Calculated properties

## Ta2Fe3Ni intermetallic (R-3m)
HSE results
remark: another spin order may be lower
total magnetic moment per formula unit: 7.83 μB

## rubidium mercury chloride Rb3Hg2Cl7 (I4/mmm)
HSEsol results
net magnetic moment: 0.00 μB per formula unit

## calcium thorium nitride CaTh2N3 (P-3m1)
GGA-PBE results
total spin moment: 0.00 μB per formula unit

## Mn5H2F8 (Pbcn)
r2SCAN+U results
net magnetic moment: 0.00 μB per formula unit

## Ti3B2 (Cmcm)
r²SCAN results
net moment: 0.00 μB/formula unit

## K2Pb2O3 (I213)
HSE results
net magnetic moment: 0.00 μB per formula unit

## VIrSn4 (I4/mcm)
GGA-PBEsol results
net moment per formula unit: 2.9 μB

## LaLuFe2O6 (R32)
GGA-PBEsol results
remark: another spin order may be lower
total magnetic moment per formula unit: 5.78 μB